Calculated properties

Calculations on the Mn-Ir-Al compound Mn₄Ir₃Al₄ (P4/mmm) with DFT-r2SCAN yield a magnetic moment of 0.1 μB/atom.